Within MACE-MPA-0 (machine-learned potential), HfTiWC in P-6m2 is found to have a lowest optical phonon at the zone centre (negative if imaginary) of 34.72 cm⁻¹.
Within MEAM (force field), gamma-TiAl in P4/mmm (+3% biaxial strain in the (001) plane, other dimensions held) is found to have a lowest optical phonon at the zone centre (negative if imaginary) of 214.8 cm⁻¹.
ScAlN$_2$ in No. 156 was studied in GGA-PBEsol, where its lowest optical phonon at the zone centre (negative if imaginary) equals 114.0 cm⁻¹, its mean lattice thermal conductivity at 300 K equals 59.17 W/(m K), its lattice thermal conductivity across the c axis at 300 K equals 71.00 W/(m K), its lattice thermal conductivity along the c axis at 300 K equals 35.51 W/(m K) and its mean lattice thermal conductivity at 300 K with a single isotope of each element equals 59.20 W/(m K).
Within r²SCAN, TiNbC in No. 156 is found to have a lowest optical phonon at the zone centre (negative if imaginary) of 170.0 cm⁻¹.
HfNbC$_2$ in No. 187 was studied in GGA-PBEsol, where its lowest optical phonon at the zone centre (negative if imaginary) equals 94.96 cm⁻¹.
Within GGA-PBE, Mg$_3$ZnO$_4$ in No. 123 (-2.4% uniaxial strain along [001]) is found to have a lowest optical phonon at the zone centre (negative if imaginary) of 144.0 cm⁻¹ and a mean electronic relative permittivity of 3.648.
Within r²SCAN, AuGa2 in Fm-3m (+2.4% uniaxial strain along [001], other dimensions held) is found to have a lowest optical phonon at the zone centre (negative if imaginary) of 125.0 cm⁻¹.
Within LDA, MgCN$_2$ in No. 166 is found to have a lowest optical phonon at the zone centre (negative if imaginary) of 265.4 cm⁻¹.